Computed values

tetragonal Sn4Mo4Ta in I4/m by r2SCAN meta-GGA → density 10.01 g/cm³, energy above competing phases 193 meV/atom, cohesive energy 4.71 eV/atom, states at Fermi level 0.35 per eV per atom